Crystal & Symmetry & Case & Method & Remark & Result \\
\hline
Mn3CrO6 & No. 148 & - & r2SCAN+U & - & in-plane (ab) electron effective mass 3.0 mₑ; effective electron mass in the c direction 2.5 mₑ \\
CaAl2C2 & P-3m1 & - & optPBE-vdW & - & single-crystal elastic constant C13 47.60 GPa; single-crystal elastic constant C33 236.2 GPa; single-crystal elastic constant C44 102.6 GPa; VRH Poisson's ratio 0.162; polycrystalline longitudinal elastic wave velocity v_l 9.502 km/s; polycrystalline transverse sound velocity 6.035 km/s \\
SrAgIn5 & No. 123 & - & r2SCAN meta-GGA & - & PDOS(E_F) of strontium 4d orbitals per eV per atom of Sr 0.40; PDOS(E_F) of silver 4d orbitals per eV per atom of Ag 0.091; PDOS(E_F) of indium 5s orbitals per eV per atom of In 0.10; PDOS(E_F) of indium 5p orbitals per eV per atom of In 0.40 \\
Co3Ni2 & No. 166 & - & r2SCAN meta-GGA & - & Im ε_inter at ħω = 0.5 eV 89; Im ε_inter at ħω = 0.75 eV 49; Im ε_inter at ħω = 1 eV 31; Im ε_inter at ħω = 1.25 eV 26; Im ε_inter at ħω = 1.5 eV 24; Im ε_inter at ħω = 2 eV 21 \\
Sn6SiO8 & P63mc & - & r2SCAN meta-GGA & - & electron effective mass m_n* (density of states) 1.0 mₑ; N_C (300 K) 2.5e+19 cm^-3; CB1–CB2 separation 0.55 eV; hole effective mass m_p* 3.9 mₑ; m*_DOS,h 12 mₑ; valence band effective density of states N_v at 300 K 1e+21 cm^-3 \\
Ba2Pd(PO4)2 & No. 12 & T = 300 K & r2SCAN meta-GGA & - & phonon frequency at 50% of cumulative κ_lat (grain size 100 nm) 56 cm⁻¹; phonon frequency at 90% of cumulative κ_lat (grain size 100 nm) 223 cm⁻¹ \\
TiTaO4 & No. 7 & - & HSE06, on the structure from r2SCAN+U & - & ion-clamped dielectric constant from the HSE06 hybrid functional 5.47 \\
CaBiF5 & No. 14 & - & r2SCAN meta-GGA & - & average QTAIM atomic volume of Ca 11.6 Å3; average QTAIM atomic volume of Bi 18.1 Å3; average QTAIM atomic volume of F 14.8 Å3 \\
Ra2Si(001) slab & No. 62 & - & r2SCAN meta-GGA & - & electron work function 2.17 eV \\
AlGe & No. 36 & - & HSE06 hybrid DFT & doubtful: it includes the strain energy of another functional's geometry & E_f 0.06 eV per atom \\
Lu3AlO6 & No. 36 & T = 300 K & r2SCAN meta-GGA & - & phonon thermal conductivity (κ_ph) 5.3 W/(m·K); monoisotopic lattice thermal conductivity 5.3 W/(m·K); phonon thermal conductivity κ_ph in grains of size 100 nm 3.4 W/(m·K); lattice thermal diffusivity 2.1 mm²/s; C_V 2.57 MJ/(m³ K); heat-capacity-weighted mean anharmonic linewidth relative to frequency (%) 1.9 \\
cubic Laves phase TmIr2(110) slab & - & - & r2SCAN meta-GGA & - & surface energy per unit area 2.33 J/m² \\
Rb3UPu2Se6 & No. 12 & - & r2SCAN+rVV10 & - & electron effective mass m_n* (density of states) 6.9 mₑ; N_C (300 K) 4.5e+20 cm^-3; splitting between the lowest CB and the next like-spin CB 0.04 eV; energy separation to the opposite-spin conduction band minimum 0.90 eV; hole effective mass m_p* 4.9 mₑ; m*_DOS,h 7.8 mₑ \\
In3PAs2 & No. 44 & (001) plane strained biaxially by +0.8% & DFT (PBEsol) & - & average volume per atom 27.4 Å³/atom \\
Te3Se4 & C2/m & - & r2SCAN+D3(BJ) & - & average volume per atom 30.0 Å³/atom \\
Ni2CuAl & Cmmm & - & r2SCAN meta-GGA & - & distance between the nearest nickel and aluminum atoms 2.47 Å; distance between the nearest nickel and copper atoms 2.47 Å \\
NiAgIn2 & No. 44 & - & r2SCAN meta-GGA & - & K_0 81 GPa \\
La2Te2O7 & No. 227 & - & r2SCAN meta-GGA & - & E_f -2.22 eV per atom \\
La2ScMg3 & No. 123 & - & r2SCAN meta-GGA & - & E_f -0.07 eV per atom \\
IrPtCu2 & No. 166 & - & r2SCAN meta-GGA & - & magnon bandwidth W 221 meV \\
karrooite (MgTi2O5) & No. 63 & T = 600 K & r2SCAN meta-GGA & - & median mean free path Λ of thermal energy carriers 25 nm; median phonon group velocity (heat-carrying modes) 4.3 km/s; median relaxation time τ of the heat carriers 4.5 ps \\
La3InSn2 & No. 62 & - & r2SCAN meta-GGA & - & E_f -0.79 eV per atom \\
alpha-Si3N4 & P31c & Sb on Si's site, site 6c at 0.08 0.51 0 & r2SCAN with HSE06 band edges & - & number of unpaired electrons in the +1 charge state 0.00; number of unpaired electrons in the -1 charge state 0.00; number of unpaired electrons in the -2 charge state 1; number of unpaired electrons in the -3 charge state 0.00 \\
SnP2Se3S3 & No. 146 & - & r2SCAN+rVV10 shifted to the HSE06 gap & - & static refractive index n(0) 2.77; high-frequency dielectric constant 7.67; refractive index at 589 nm 3.05; birefringence in the long-wavelength limit 0.407; optical anisotropy Δn (589 nm) 0.344; direct optical absorption onset E_onset at 1 μm⁻¹ 1.69 eV \\
Mo3Mn & No. 65 & - & HSE06 hybrid DFT & doubtful; without LO-TO splitting & highest-frequency Γ mode without LO–TO splitting 263 cm⁻¹ \\
AlVO4-type AlPO4 & - & - & r2SCAN meta-GGA & - & hole effective mass along a direction 21° from [1−11] 7.2 mₑ; hole mass 12° off the bc-plane normal 11 mₑ; hole effective mass along a direction 18° from [011] 16 mₑ \\
BaRh2Si9 & C2/c & Si vacancy, site 4e at 0 0.75 0.25, in the growth that favours it most & r2SCAN with HSE06 band edges & - & defect formation energy at the valence band maximum (q = 0) 1.09 eV \\
Ta3In & No. 123 & (100)-plane biaxial strain: +2.4%, cell clamped out of plane & HISS+SOC & - & minimum optical phonon frequency ω_min at the Γ point (imaginary modes negative) 107.0 cm⁻¹ \\
Cmcm SnSe(010)/Pm-3m BaSnO3(110) heterostructure, fit 3 & - & - & r2SCAN+rVV10 with HSE06 band edges & - & VBM of SnSe relative to BaSnO3 3.07 eV; CBM of SnSe relative to BaSnO3 0.970 eV \\
KBaUCl6 & No. 163 & - & r2SCAN+U & - & electron effective mass m_n* (density of states) 6.8 mₑ; N_C (300 K) 4.4e+20 cm^-3; splitting between the lowest CB and the next like-spin CB 0.00 eV; energy separation to the opposite-spin conduction band minimum 0.31 eV; m*_DOS,h 36 mₑ; valence band effective density of states N_v at 300 K 5.5e+21 cm^-3 \\
CaTa2Al4 & No. 139 & - & r2SCAN meta-GGA & - & average QTAIM atomic volume of Ca 13.3 Å3; average QTAIM atomic volume of Ta 21.6 Å3; average QTAIM atomic volume of Al 18.6 Å3 \\
AgAlTeSe & No. 9 & T = 300 K & r2SCAN+rVV10 & - & lattice thermal conductivity κ_L of an individual 100 nm crystallite along the a axis 0.75 W/(m·K); phonon thermal conductivity in the b direction inside one 100 nm grain 0.69 W/(m·K); c-axis lattice thermal conductivity of a single 100 nm grain 0.74 W/(m·K) \\